Sc2Fe3Cu (space group P63/mmc) by r2SCAN meta-GGA => unscreened free-carrier plasma energy ħω_p 3.25 eV, smallest principal value of unscreened ħω_p 3.16 eV, lowest plasmon energy ħω_pl 14.03 eV, −ε′/ε″ (633 nm) 0.14, solar-weighted absorptance of an optically thick sample 39 %, daylight transmission at 10 nm thickness 25 %
Ga2 Pd9 Y1 (space group P4/mmm, No. 123) by r2SCAN meta-GGA => unscreened free-carrier plasma energy ħω_p 3.51 eV, smallest principal value of unscreened ħω_p 2.99 eV, solar-weighted absorptance of an optically thick sample 40 %, daylight transmission at 10 nm thickness 18 %, spectral extent of optical hyperbolicity 0.00 eV, ⟨ε2^inter⟩ (800–2500 nm) 38
Ba1 Rh2 Si2 (space group I4/mmm, No. 139) by r2SCAN meta-GGA => unscreened free-carrier plasma energy ħω_p 3.33 eV, smallest principal value of unscreened ħω_p 2.93 eV, lowest plasmon energy ħω_pl 12.51 eV, −ε′/ε″ (633 nm) 0.12, solar-weighted absorptance of an optically thick sample 50 %, daylight transmission at 10 nm thickness 37 %
AgNiSe2 (space group P63/mmc) by r2SCAN meta-GGA => unscreened free-carrier plasma energy ħω_p 2.56 eV, smallest principal value of unscreened ħω_p 0.42 eV, lowest plasmon energy ħω_pl 17.39 eV, solar-weighted absorptance of an optically thick sample 57 %, daylight transmission at 10 nm thickness 34 %, spectral extent of optical hyperbolicity 0.04 eV
Hf2IrAu (space group P4/mmm) by r2SCAN meta-GGA => unscreened free-carrier plasma energy ħω_p 5.53 eV, smallest principal value of unscreened ħω_p 2.81 eV, lowest plasmon energy ħω_pl 12.13 eV, −ε′/ε″ (633 nm) 0.91, solar-weighted absorptance of an optically thick sample 35 %, daylight transmission at 10 nm thickness 47 %
Zr2Ni9Zn (space group P4/mmm) by r2SCAN meta-GGA => unscreened free-carrier plasma energy ħω_p 2.77 eV, smallest principal value of unscreened ħω_p 2.43 eV, lowest plasmon energy ħω_pl 15.09 eV, −ε′/ε″ (633 nm) 0.16, solar-weighted absorptance of an optically thick sample 38 %, daylight transmission at 10 nm thickness 14 %
In2 Ni1 Zr1 (space group Cmcm, No. 63) by r2SCAN meta-GGA => unscreened free-carrier plasma energy ħω_p 2.68 eV, smallest principal value of unscreened ħω_p 2.36 eV, lowest plasmon energy ħω_pl 13.51 eV, solar-weighted absorptance of an optically thick sample 46 %, daylight transmission at 10 nm thickness 26 %, spectral extent of optical hyperbolicity 0.00 eV
Ca3 Ga3 Pt1 Si2 (space group P-62m, No. 189) by r2SCAN meta-GGA => unscreened free-carrier plasma energy ħω_p 3.42 eV, smallest principal value of unscreened ħω_p 2.88 eV, lowest plasmon energy ħω_pl 13.94 eV, solar-weighted absorptance of an optically thick sample 47 %, daylight transmission at 10 nm thickness 19 %, spectral extent of optical hyperbolicity 0.00 eV
Au6 Pd2 Ta1 (space group C2/m, No. 12) by r2SCAN meta-GGA => unscreened free-carrier plasma energy ħω_p 3.75 eV, smallest principal value of unscreened ħω_p 3.53 eV, solar-weighted absorptance of an optically thick sample 40 %, daylight transmission at 10 nm thickness 14 %, spectral extent of optical hyperbolicity 0.00 eV, ⟨ε2^inter⟩ (800–2500 nm) 35
Au1 Rh4 Sc5 (space group P4/mmm, No. 123) by r2SCAN meta-GGA => unscreened free-carrier plasma energy ħω_p 4.60 eV, smallest principal value of unscreened ħω_p 4.31 eV, lowest plasmon energy ħω_pl 11.16 eV, −ε′/ε″ (633 nm) 0.73, solar-weighted absorptance of an optically thick sample 40 %, daylight transmission at 10 nm thickness 50 %
C1 Lu2 Os2 Si2 (space group C2/m, No. 12) by r2SCAN meta-GGA => unscreened free-carrier plasma energy ħω_p 2.74 eV, smallest principal value of unscreened ħω_p 2.46 eV, lowest plasmon energy ħω_pl 19.60 eV, solar-weighted absorptance of an optically thick sample 53 %, daylight transmission at 10 nm thickness 30 %, spectral extent of optical hyperbolicity 0.00 eV
La1 Ru1 (space group P63/mmc, No. 194) by r2SCAN meta-GGA => unscreened free-carrier plasma energy ħω_p 5.06 eV, smallest principal value of unscreened ħω_p 3.14 eV, lowest plasmon energy ħω_pl 10.80 eV, solar-weighted absorptance of an optically thick sample 44 %, daylight transmission at 10 nm thickness 18 %, spectral extent of optical hyperbolicity 0.00 eV
Ga3 La2 Pd1 Pt4 (space group P-4m2, No. 115) by r2SCAN meta-GGA => unscreened free-carrier plasma energy ħω_p 3.58 eV, smallest principal value of unscreened ħω_p 3.06 eV, lowest plasmon energy ħω_pl 12.75 eV, −ε′/ε″ (633 nm) 0.23, solar-weighted absorptance of an optically thick sample 41 %, daylight transmission at 10 nm thickness 33 %
Cu1 Ga1 Si1 Ti1 (space group P4/nmm, No. 129) by r2SCAN meta-GGA => unscreened free-carrier plasma energy ħω_p 4.76 eV, smallest principal value of unscreened ħω_p 4.02 eV, lowest plasmon energy ħω_pl 17.08 eV, solar-weighted absorptance of an optically thick sample 43 %, daylight transmission at 10 nm thickness 25 %, spectral extent of optical hyperbolicity 0.00 eV
Mg2In8Sn (space group P4/mmm) by r2SCAN meta-GGA => unscreened free-carrier plasma energy ħω_p 7.24 eV, smallest principal value of unscreened ħω_p 6.97 eV, lowest plasmon energy ħω_pl 11.42 eV, −ε′/ε″ (633 nm) 1.8, solar-weighted absorptance of an optically thick sample 13 %, daylight transmission at 10 nm thickness 14 %
Ag5 Au5 Zn2 (space group C2/m, No. 12) by r2SCAN meta-GGA => unscreened free-carrier plasma energy ħω_p 7.26 eV, smallest principal value of unscreened ħω_p 7.05 eV, −ε′/ε″ (633 nm) 4.6, solar-weighted absorptance of an optically thick sample 15 %, daylight transmission at 10 nm thickness 51 %, spectral extent of optical hyperbolicity 0.00 eV
Ca4 Sb1 Sn1 (space group P4/mmm, No. 123) by r2SCAN meta-GGA => unscreened free-carrier plasma energy ħω_p 2.40 eV, smallest principal value of unscreened ħω_p 2.33 eV, lowest plasmon energy ħω_pl 0.78 eV, transparency window width above the plasmon energy 0.31 eV, solar-weighted absorptance of an optically thick sample 70 %, daylight transmission at 10 nm thickness 46 %
Ru1 Sc2 Y1 (space group Immm, No. 71) by r2SCAN meta-GGA => unscreened free-carrier plasma energy ħω_p 3.47 eV, smallest principal value of unscreened ħω_p 2.75 eV, lowest plasmon energy ħω_pl 12.29 eV, solar-weighted absorptance of an optically thick sample 46 %, daylight transmission at 10 nm thickness 27 %, spectral extent of optical hyperbolicity 0.00 eV
Al2 Pt2 Sr1 (space group I4/mmm, No. 139) by r2SCAN meta-GGA => unscreened free-carrier plasma energy ħω_p 5.85 eV, smallest principal value of unscreened ħω_p 4.25 eV, lowest plasmon energy ħω_pl 13.87 eV, −ε′/ε″ (633 nm) 1.1, solar-weighted absorptance of an optically thick sample 30 %, daylight transmission at 10 nm thickness 35 %
Ga4 Ir5 Y2 (space group Fmmm, No. 69) by r2SCAN meta-GGA => unscreened free-carrier plasma energy ħω_p 3.49 eV, smallest principal value of unscreened ħω_p 1.73 eV, lowest plasmon energy ħω_pl 17.31 eV, solar-weighted absorptance of an optically thick sample 41 %, daylight transmission at 10 nm thickness 29 %, spectral extent of optical hyperbolicity 0.00 eV
Hf2 Nb1 Te2 (space group I4/mmm, No. 139) by r2SCAN+rVV10 => unscreened free-carrier plasma energy ħω_p 3.59 eV, smallest principal value of unscreened ħω_p 1.99 eV, lowest plasmon energy ħω_pl 18.72 eV, solar-weighted absorptance of an optically thick sample 56 %, daylight transmission at 10 nm thickness 34 %, spectral extent of optical hyperbolicity 0.00 eV
Ca6In5Al (space group Cmmm) by r2SCAN meta-GGA => unscreened free-carrier plasma energy ħω_p 6.04 eV, smallest principal value of unscreened ħω_p 5.91 eV, lowest plasmon energy ħω_pl 10.73 eV, −ε′/ε″ (633 nm) 0.83, solar-weighted absorptance of an optically thick sample 33 %, daylight transmission at 10 nm thickness 37 %
Cu4 Pd1 Pt5 (space group P4/mmm, No. 123) by r2SCAN meta-GGA => unscreened free-carrier plasma energy ħω_p 6.48 eV, smallest principal value of unscreened ħω_p 5.53 eV, −ε′/ε″ (633 nm) 0.76, solar-weighted absorptance of an optically thick sample 28 %, daylight transmission at 10 nm thickness 25 %, spectral extent of optical hyperbolicity 0.00 eV
S1 Sb1 Sc2 (space group R3m, No. 160) by r2SCAN meta-GGA => unscreened free-carrier plasma energy ħω_p 3.00 eV, smallest principal value of unscreened ħω_p 1.92 eV, lowest plasmon energy ħω_pl 17.33 eV, solar-weighted absorptance of an optically thick sample 54 %, daylight transmission at 10 nm thickness 30 %, spectral extent of optical hyperbolicity 0.06 eV